DFT results

1. allabogdanite (diiron phosphide): r2SCAN mean Bader charge (Fe) 0.40 e, mean Bader charge (P) -0.81 e
2. K2GeSe3 (P-1), H interstitial (H_i), in the growth that favours it most: r2SCAN+rVV10 with HSE06 band edges formation energy with Fermi level at valence band top (charge +1) 0.08 eV, formation energy with Fermi level at valence band top (charge 0) 1.85 eV, formation energy with Fermi level at valence band top (charge -1) 3.04 eV
3. orthorhombic tridymite (SiO2) (C2221), -2% uniaxial strain along [001]: HSE06 calculated band gap 7.46 eV; vs lab value: unstrained SiO2 (phase not stated): band gap = 9.0 eV (300 K)
4. MgHg3Te4 (P-43m), Te vacancy: the study of a defect in DD-RSH-CAM (in r2SCAN+rVV10's lattice) distance of the anion vacancy's deepest level from a band edge, by DD-RSH-CAM 0.31 eV, defect's donor level by DD-RSH-CAM, below the conduction-band bottom 0.31 eV
5. Zr5Sb3 (Pnma), (001) slab, terminated by Sb over Zr: r2SCAN work function 3.85 eV
6. TiV2C2 (Immm): HSE06 volume 10.8 Å³/atom
7. monoclinic BaSn2O3 (C2/c), Nd atom occupying a Sn lattice site, growth conditions most conducive to defect formation: r2SCAN with HSE06 band edges (remark: further charges may be stable) formation energy with Fermi level at valence band top (charge +1) 0.53 eV
8. C16H28Cl2N4PdS2 (P-1): r2SCAN+SOC valence spin splitting 0.00 meV, valence spin splitting coefficient α 0.00 eV Å, conduction spin splitting 0.00 meV, conduction spin splitting coefficient α 0.00 eV Å
9. NiAgCu2In2 (P3m1): r2SCAN density of states within about 0.2 eV of the Fermi level 0.292 states/eV per atom, shear modulus (Hill average) 38.93 GPa, Young's modulus (Hill average) 105.1 GPa, elastic constant C11 195.2 GPa, elastic constant C12 102.7 GPa, elastic constant C13 62.21 GPa
10. CaSnVO5 (C2/c): r2SCAN+U and HSE06 (remark: has imaginary modes) highest polar longitudinal frequency 854 cm-1
11. NbTi3 (I4/mmm): r2SCAN bulk modulus 122 GPa
12. B1 TbTe(100) grown on cubic Ag2O(100): r2SCAN+rVV10 shortest distance across 2.03 Å
13. Y3HfN4 (Cmmm): r2SCAN percent change of axes for 1 percent of volume (a) 0.33, percent change of axes for 1 percent of volume (b) 0.33, percent change of axes for 1 percent of volume (c) 0.34
14. Cu2MnAsO6 (P1): r2SCAN+U quadrupole coupling size (As) 25.4 MHz, highest NQR line (As) 13.4 MHz
15. Fd-3m YNi2(100) on C2/m NbSb2(20-1): r2SCAN+rVV10 work of separation 2.53 J/m², shortest distance across 2.39 Å, contact potential -0.84 eV
16. AuAlS2 (P2/c): PBEsol volume 18.4 Å³/atom
17. ScHfIrRh (F-43m), neutral Ir-on-Hf antisite (Ir_Hf), 32-atom cell, from the pure elements: HSE06 (remark: doubtful: it includes the strain energy of another functional's geometry) formation energy 1.80 eV
18. WMoBeB (Amm2): r2SCAN states at the Fermi level per eV per atom of its element (W 5d) 0.61, states at the Fermi level per eV per atom of its element (Mo 4d) 0.77, states at the Fermi level per eV per atom of its element (B 2p) 0.088
19. CsCa(CO3)F (P-62m), electrons: HSE06+SOC highest power factor over relaxation time (300 K) 3.1 ×10¹⁰ W/(m K² s), highest power factor over relaxation time (600 K) 8.4 ×10¹⁰ W/(m K² s), highest power factor over relaxation time (900 K) 14 ×10¹⁰ W/(m K² s)
20. monoclinic Ta2Se3(10-1) grown on rhombohedral BaSiF6(10-10): r2SCAN+rVV10 (remark: this method failed a lab check: work of separation) work of separation 0.266 J/m²
21. cubic LaCd(110)/orthorhombic CaZrO3(100) stack: r2SCAN+rVV10 with HSE06 band edges (remark: this method failed a lab check: a barrier's change between two metals on one substrate) electron barrier 0.554 eV, hole barrier 5.08 eV
22. PdRhTiSe4 (Cm): r2SCAN (remark: metallic, and in good metals electrons carry most of the heat) bulk over shear modulus 4.85, longitudinal sound speed 3.90 km/s, transverse sound speed 1.57 km/s, mean sound speed 1.77 km/s, Debye temperature 197 K, minimum lattice thermal conductivity 0.54 W/(m K)
23. NaLiHfF6 (P-31c): r2SCAN cohesive energy with spin-orbit coupling 5.20 eV/atom
24. ordered Hf0.75Ti0.25Al2 (R3m): r2SCAN states at the Fermi level per eV per atom of its element (Hf 5d) 0.49, states at the Fermi level per eV per atom of its element (Ti 3d) 0.79, states at the Fermi level per eV per atom of its element (Al 3p) 0.023